Simulation summary

HSE gives Si on Hf's site next to Ti on Hf's site in monoclinic HfO2 in P21/c (remark: some electrons of Si_Hf–Ti_Hf(-3) may be the host's own; some electrons of Si_Hf(-2) may be the host's own) a binding energy (positive if they attract) (Si_Hf(-2) + Ti_Hf(-1) → Si_Hf–Ti_Hf(-3)) of -0.09 eV.